| Formula | Space group | Theory | Result |
|---|---|---|---|
| Mo₄V₂O₁₇ | P1̄ | DFT-r2SCAN | volume of the conventional unit cell 314.2 Å³; number of formula units Z 1; volume per atom 13.66 Å³ |
| molybdenum sesquisulfide | P2₁/m | DFT-r2SCAN | volume of the conventional unit cell 166.9 Å³; number of formula units Z 2 |
| rock salt vanadium nitride | Fm3̄m | DFT-PBE | volume of the conventional unit cell (8 atoms) 69.74 Å³ |
| ordered TiMn₄Al₀.₅Ga₀.₅ | P4̄m2 | DFT-r2SCAN | volume of the conventional unit cell 144.7 Å³; number of atoms in the cell 12; volume per atom 12.06 Å³ |